Computed values

Sc3NS2 [Immm]
functional: DFT-r2SCAN
dNN(Sc–N): 2.25 Å
dNN(Sc–S): 2.54 Å

SnSrTe3 [Pnma]
functional: r²SCAN+rVV10
dNN(Sn–Te): 2.87 Å
dNN(Sr–Te): 3.38 Å

In2Mo3O12 [Pbcn]
functional: DFT-r2SCAN
dNN(Mo–O): 1.76 Å
dNN(In–O): 2.12 Å

Ag8SiS6 [Pmn2_1]
functional: DFT-r2SCAN
dNN(Si–S): 2.14 Å
dNN(Ag–S): 2.46 Å

Na2PdSe2 [Cmc21]
functional: DFT-r2SCAN
dNN(Pd–Se): 2.48 Å
dNN(Na–Se): 2.94 Å

AlSrNaF6 [Pna2_1]
functional: DFT-r2SCAN
dNN(Al–F): 1.79 Å
dNN(Na–F): 2.23 Å
dNN(Sr–F): 2.45 Å

RhLa3Si2 [Pnma]
functional: DFT-r2SCAN
dNN(Rh–Si): 2.61 Å
dNN(La–Rh): 2.88 Å
dNN(La–Si): 3.03 Å

Ca5Sr4 [I4/mmm]
functional: DFT-r2SCAN
dNN(Sr–Ca): 3.99 Å
shortest Ca–Ca distance: 4.01 Å

V4Cu3YO12 [C2/m]
functional: r²SCAN+U
dNN(V–O): 1.89 Å
dNN(Cu–O): 1.95 Å
dNN(Y–O): 2.53 Å

ThCr2Si2-type Co2NdSi2
functional: DFT-r2SCAN
dNN(Co–Si): 2.27 Å
dNN(Nd–Si): 3.08 Å

LaFeNi3Cu [P-6m2]
functional: DFT-r2SCAN
dNN(Fe–Ni): 2.44 Å
dNN(Ni–Cu): 2.44 Å
dNN(La–Fe): 2.95 Å

LaU2O7 [P21/m]
functional: r²SCAN+U
dNN(U–O): 2.01 Å
dNN(La–O): 2.44 Å

CrCoSe4 [P2/m]
functional: r²SCAN+rVV10
dNN(Co–Se): 2.37 Å
dNN(Cr–Se): 2.47 Å

CsLiMgS2 [I-4m2]
functional: r²SCAN+rVV10
dNN(Li–S): 2.45 Å
dNN(Mg–S): 2.45 Å
dNN(Cs–S): 3.68 Å

Zr5Si2Bi2 [Cmce]
functional: DFT-r2SCAN
shortest Si–Si distance: 2.53 Å
dNN(Zr–Si): 2.76 Å
dNN(Zr–Bi): 3.00 Å

Nb3Sc2Si4 [P2_1/c]
functional: DFT-r2SCAN
shortest Si–Si distance: 2.42 Å
dNN(Nb–Si): 2.56 Å
dNN(Sc–Si): 2.73 Å